Calculated properties

[DFT-r2SCAN] RuRhPt (Pmmn): ħω_p (intraband, unscreened) = 6.37 eV, minimum Drude plasma frequency over polarization directions = 5.66 eV, negative of the ratio of the real to the imaginary part of the permittivity at 633 nm = 0.90, solar-weighted absorptance of an optically thick sample = 19 %, daylight transmittance of a 10 nm film = 9 %, hyperbolic spectral bandwidth Δ(ħω) = 0.00 eV
[DFT-r2SCAN] pyrochlore Gd₂Ti₂O₇: net magnetic moment μ = 0.0 μB per atom
[r2SCAN+rVV10] C10H11Cl2NO2 (Pc): effective hole mass parallel to b = 1.5 m_e, hole effective mass mh* at 3° from [100] = 2.1 m_e, m* of holes at 3° from the normal to (001) = 13 m_e
[DFT-r2SCAN] Ni₃Cu₃Zn₂ (Pmmm, no. 47): worst-axis ρ0λ = 12.8 ×10⁻¹⁶ Ω m²